Calculated properties

When InAlGaB2N5 in Cm is calculated with rMGGAC, the directional harmonic mean hole mass ⟨1/mh*⟩⁻¹ is 0.986 mₑ.